{"formula": "TiRu3O8", "sg": "#71", "xc": "r2SCAN meta-GGA", "unit cell volume [Å³]": 253.4, "number of atoms in the cell": 24, "volume per atom [Å³]": 10.56}
{"formula": "BaAgSF", "sg": "#129", "xc": "PET-OMAD-S (machine-learned potential)", "unit cell volume (8 atoms) [Å³]": 162.1}
{"formula": "CuSn2Sb3", "sg": "#9", "xc": "r2SCAN+rVV10", "unit cell volume [Å³]": 749.8, "number of atoms in the cell": 24, "volume per atom [Å³]": 31.24}
{"formula": "MgAg2SiS4", "sg": "I-4", "xc": "DFT (PBEsol)", "unit cell volume [Å³]": 336.7, "number of formula units Z": 2}
{"formula": "TiMn2", "sg": "#194", "xc": "PET-OMat-S (machine-learned potential)", "unit cell volume (12 atoms) [Å³]": 151.1}
{"formula": "lead bismuth oxyiodide", "sg": "#107", "xc": "r2SCAN meta-GGA", "unit cell volume (Z = 2) [Å³]": 227.0}
{"formula": "ordered Ga0.4Al0.6P0.6Sb0.4", "sg": "#44", "xc": "PET-OMat-S (machine-learned potential)", "unit cell volume (20 atoms) [Å³]": 484.2}
{"formula": "InGaAsSb", "sg": "R3m", "xc": "DFT (PBE)", "unit cell volume (hexagonal axes) [Å³]": 357.8, "number of atoms in the cell": 12}
{"formula": "zinc-blende SnC", "sg": "F-43m", "xc": "DFT (PBE)", "unit cell volume (Z = 4) [Å³]": 131.8}
{"formula": "CaAg2", "sg": "#191", "xc": "mBEEF", "unit cell volume (Z = 1) [Å³]": 72.86, "volume per atom [Å³]": 24.29}
{"formula": "Sr2CaGa2P4", "sg": "#1", "xc": "PET-MAD-S 1.6 (machine-learned potential)", "unit cell volume (18 atoms) [Å³]": 432.0}
{"formula": "Ag3In3Al", "sg": "#148", "xc": "r2SCAN meta-GGA", "unit cell volume (hexagonal axes) [Å³]": 914.3, "number of formula units Z": 6, "volume per atom [Å³]": 21.77}
{"formula": "Ca2PdIn", "sg": "#123", "xc": "DFT (PBEsol)", "unit cell volume [Å³]": 95.87, "number of formula units Z": 1, "volume per atom [Å³]": 23.97}
{"formula": "Si3GeC6", "sg": "#8", "xc": "r2SCAN meta-GGA", "unit cell volume [Å³]": 203.1, "number of formula units Z": 2}
{"formula": "LiY2Ru", "sg": "P4/mmm", "xc": "r2SCAN+rVV10", "unit cell volume [Å³]": 94.12, "number of formula units Z": 1}
{"formula": "YRhIn2", "sg": "#63", "xc": "HSE06 hybrid DFT", "unit cell volume [Å³]": 345.9, "number of atoms in the cell": 16, "volume per atom [Å³]": 21.62}
{"formula": "body-centered cubic molybdenum", "xc": "PET-OMAD-S (machine-learned potential)", "unit cell volume [Å³]": 30.66, "number of atoms in the cell": 2, "volume per atom [Å³]": 15.33}
{"formula": "Rb2Pd", "sg": "#225", "xc": "r2SCAN meta-GGA", "unit cell volume [Å³]": 530.5, "number of atoms in the cell": 12}
{"formula": "Cs2Ca2SbBi", "sg": "#99", "xc": "DFT (PBEsol)", "unit cell volume (Z = 1) [Å³]": 256.3, "volume per atom [Å³]": 42.72}
{"formula": "hafnia", "sg": "#141", "xc": "SevenNet-l3i5+D3(BJ) (machine-learned potential)", "unit cell volume (Z = 4) [Å³]": 364.1}
{"formula": "SrLa2In9", "sg": "P4/mmm", "xc": "r2SCAN meta-GGA", "unit cell volume [Å³]": 328.1, "number of atoms in the cell": 12, "volume per atom [Å³]": 27.34}
{"formula": "Ba2SnPbO6", "sg": "P4/mmm", "xc": "SevenNet-l3i5 (machine-learned potential)", "unit cell volume (Z = 1) [Å³]": 156.4}
{"formula": "Zr4AuHgC2", "sg": "P-6m2", "xc": "MS-B86bl", "unit cell volume [Å³]": 139.4, "number of atoms in the cell": 8}
{"formula": "cadmium indium sulfide", "sg": "#227", "xc": "DFT (PBEsol)", "unit cell volume [Å³]": 1272, "number of atoms in the cell": 56}